## Li₂MnSiS₄ [I4̄, tetragonal]
r²SCAN shifted to the HSE06 gap results
threshold energy for direct absorption of 1 per micrometer: 4.11 eV
calculated E_onset − E_g: 0.26 eV
threshold energy for direct absorption of 10 per micrometer: 4.46 eV
α at 589 nm (direct transitions only): 0.00 per μm
ideal PCE at 0.5 μm absorber thickness (direct transitions only): 0.0 %

## C₁₂H₁₈Cl₄N₄Zn [P1̄, triclinic]
r²SCAN+rVV10 shifted to the HSE06 gap results
threshold energy for direct absorption of 1 per micrometer: 4.13 eV
calculated E_onset − E_g: 0.14 eV
threshold energy for direct absorption of 10 per micrometer: 4.29 eV
α at 589 nm (direct transitions only): 0.00 per μm
ideal PCE at 0.5 μm absorber thickness (direct transitions only): 0.0 %

## defect chalcopyrite CoGa₂S₄
r²SCAN shifted to the HSE06 gap results
threshold energy for direct absorption of 1 per micrometer: 3.26 eV
calculated E_onset − E_g: 0.16 eV
threshold energy for direct absorption of 10 per micrometer: 3.41 eV
α at 589 nm (direct transitions only): 0.00 per μm
ideal PCE at 0.5 μm absorber thickness (direct transitions only): 2.3 %

## NaCa₂TcN₄ [Pmn2₁, orthorhombic]
r²SCAN shifted to the HSE06 gap results
threshold energy for direct absorption of 1 per micrometer: 3.29 eV
calculated E_onset − E_g: 0.08 eV
threshold energy for direct absorption of 10 per micrometer: 3.38 eV
α at 589 nm (direct transitions only): 0.00 per μm
ideal PCE at 0.5 μm absorber thickness (direct transitions only): 2.3 %